Crystal	Space group	Method	Electron count per formula unit in the interstitial region
Rb9Au3O2	P-3m1	DFT-r2SCAN	0.04
CaLa2N2	Immm	DFT-r2SCAN	0.33
Y5Zn2In	I4/mcm	DFT-r2SCAN	0.10
Zr8Sn	I4/mmm	DFT-r2SCAN	0.07
SrPt3Al9	R32	DFT-r2SCAN	0.60
Y3AgGa	Cmcm	DFT-r2SCAN	0.24
Ba12Ag6Ga	Im-3	DFT-r2SCAN	0.83